Calculated properties

HfPb2 [Cmcm]; r²SCAN; unit cell volume 300.0 Å³; number of formula units Z 4; volume per atom 25.00 Å³
BMn6Zr2 [Fm-3m]; SevenNet-0 (machine-learned potential); conventional cell volume 471.1 Å³; number of atoms in the cell 36; volume per atom 13.09 Å³
PtSbZr [F-43m]; GGA-PBE; unit cell volume 269.5 Å³; number of formula units Z 4
Co3NiSe8 [C2/m]; rVV10; unit cell volume 451.7 Å³; number of atoms in the cell 24; volume per atom 18.82 Å³
B4Nb3 [Immm]; mBEEF; unit-cell volume 143.9 Å³; number of formula units Z 2
FrLuTe2 [P6_3/mmc]; HSE06; cell volume (Z = 2) 314.2 Å³
Br2Cd2Cl4CsK [I4/mmm]; r²SCAN; volume of the unit cell 603.8 Å³; number of formula units Z 2; volume per atom 30.19 Å³
BiCsF6Hg [P312]; PET-MAD-S 1.6 (machine-learned potential); volume of the conventional unit cell (Z = 1) 210.2 Å³
CSeY2 [R-3m]; MACE-MPA-0 (machine-learned potential); cell volume (hexagonal axes, Z = 3) 243.2 Å³
InNbRuS5 [I4_1/amd]; r²SCAN+rVV10; volume of the conventional unit cell 2552 Å³; number of atoms in the cell 128
orthorhombic CeO4Ta; r²SCAN; unit-cell volume 325.4 Å³; number of atoms in the cell 24; volume per atom 13.56 Å³
GaIn4N5 [I-4]; r²SCAN; unit cell volume 294.2 Å³; number of formula units Z 2